MgGaBi₂ (P4/mmm, #123) | r2SCAN+rVV10 | interband ε2 (3 eV) 14 | interband ε2 (5 eV) 4.2